DFT results

Formula; Space group; Case; Theory; Remark; Result
Co1 Fe1 Ir2 Ta2 Zn2; P-4m2; -; r2SCAN; -; "log moment slope with log volume 2.86; hydrostatic bulk modulus 207 GPa"
O8 Sr2 Te3; C2/c; -; r²SCAN+SOC; -; r2SCAN gap with the coupling 4.16 eV
Ag2 Se1 Sn1 Te2; Cmc2_1; holes in the valence band; r²SCAN+SOC; The undoped crystal's own electrons and holes change the coefficient by 10 μV/K or more up to 10¹⁹ per cm³ at 300 K, up to 10²⁰ at 600 K and up to 10²⁰ at 900 K, and the second set's often at heavier doping and lower temperature too. Those values, of which some even have their sign reversed, hang on the gap, and on giving electrons and holes the same relaxation time. r2SCAN usually makes a gap too narrow. HSE06 gives these bands a gap of 0.37 eV; "Seebeck coefficient at 900 K (doping 1e+18 per cm³) -76 μV/K; Seebeck coefficient at 900 K (doping 1e+19 per cm³) -46 μV/K; Seebeck coefficient at 900 K (doping 1e+20 per cm³) 179 μV/K; Seebeck coefficient at 900 K (doping 1e+21 per cm³) 111 μV/K"
In5 Sb3 Sn1 Te1; P1; -; r²SCAN+SOC; The undoped crystal's own electrons and holes change the coefficient by 10 μV/K or more up to 10¹⁹ per cm³ at 300 K, up to 10¹⁹ at 600 K and up to 10²⁰ at 900 K, and the second set's often at heavier doping and lower temperature too. Those values, of which some even have their sign reversed, hang on the gap, and on giving electrons and holes the same relaxation time. r2SCAN usually makes a gap too narrow. HSE06 gives these bands a gap of 0.12 eV; "undoped Seebeck coefficient (third, 300 K) -81 μV/K; undoped Seebeck coefficient (third, 600 K) -66 μV/K; undoped Seebeck coefficient (third, 900 K) -80 μV/K"
a-Al40O60; -; Ge substituting for Al (GeAl), average over sites; HSE06; "this method failed its lab check; a learned potential made the glass"; effective correlation energy U (charge 0) -0.82 eV
Eu2 Ge1 S4; P2_1/m; 151Eu Mössbauer resonance; r2SCAN; -; mean isomer shift against EuF3 -13.2 mm/s
potassium thallium scandium fluoride K2TlScF6; R-3; -; r2SCAN; -; "nearest neighbours (Sc–F) 2.02 Å; nearest neighbours (K–F) 2.62 Å; nearest neighbours (Tl–F) 2.72 Å"
ordered La3SbSe1.5S0.5; C2/m; -; r²SCAN+rVV10; -; "width of hyperbolic range 0.00 eV; mean interband ε2 from 800 to 2500 nm 7.2"
Zr-Fe-Zn compound ZrFe2Zn20; Fd-3m; -; r2SCAN; -; "site moments (Zr) -0.21 μB; site moments (Fe) 1.98 μB"
CrSeCl; Pmmn; -; Boltzmann equation in r²SCAN+rVV10; -; "share of the lattice thermal conductivity that is tunnelling between modes at 300 K by the Boltzmann equation in r2SCAN 0.41 %; mean width of the phonons, as a share of their frequency, in r2SCAN with dispersion forces at 300 K 0.8 %"
hafnium vanadium oxide HfV3O9; Cc; -; r²SCAN+U; -; "energy above hull 51 meV/atom; density 3.61 g/cm³; formation energy with spin-orbit coupling -2.684 eV/atom"
lanthanum europium aluminum oxide LaEuAl2O6; Imm2; -; r2SCAN; -; "nearest neighbours (Al–O) 1.89 Å; nearest neighbours (Eu–O) 2.38 Å; nearest neighbours (La–O) 2.42 Å"